First-principles data

compound  symmetry  theory  result
SnPO3F (stannous monofluorophosphate)  Pnma, no. 62  r2SCAN+rVV10  conventional cell volume (Z = 4) 377.0 Å³; volume per atom 15.71 Å³
Nb2O4(CO3)  P-1  r²SCAN  conventional cell volume 256.4 Å³; number of formula units Z 2
α-trilithium nitride  -  PET-OMat-S (machine-learned potential)  conventional cell volume 44.22 Å³; number of formula units Z 1; volume per atom 11.06 Å³
WC-type ZrSe  P-6m2  r²SCAN  conventional cell volume 40.24 Å³; number of formula units Z 1; volume per atom 20.12 Å³
double perovskite Ba2DyTaO6  Fm-3m, no. 225  r²SCAN  conventional cell volume (40 atoms) 605.6 Å³
Be1 Hg1 O2  Cccm, no. 66  r2SCAN+rVV10  conventional cell volume (16 atoms) 259.4 Å³
Zn2SSe  P3m1  r²SCAN  conventional cell volume 84.62 Å³; number of formula units Z 1
Zr2WMo3  R-3m  EAM (force field)  conventional cell volume (hexagonal axes, 18 atoms) 328.4 Å³
Sc1 Sn2  Cmcm, no. 63  HSE06  conventional cell volume (12 atoms) 281.5 Å³
β-brass (CuZn)  Pm-3m, no. 221  PBE  conventional cell volume (2 atoms) 26.14 Å³
Rb2KCrO3  P21/c  PBE+U  conventional cell volume (28 atoms) 578.2 Å³
Al1 Pt1 Si1  F-43m, no. 216  r2SCAN+rVV10  conventional cell volume 193.8 Å³; number of formula units Z 4
N6 Nb1 Ta5  P-62m, no. 189  PET-OMat-S (machine-learned potential)  conventional cell volume (12 atoms) 138.9 Å³
Al6 Au1 Co1  P-6m2, no. 187  PET-OMat-S (machine-learned potential)  conventional cell volume (Z = 1) 128.3 Å³
Ca2 Fe1 Ga1 O6  P2_1/c, no. 14  PBE  conventional cell volume 216.6 Å³; number of formula units Z 2; volume per atom 10.83 Å³
S1 Se2  C2, no. 5  r2SCAN+rVV10  conventional cell volume 156.3 Å³; number of atoms in the cell 6; volume per atom 26.05 Å³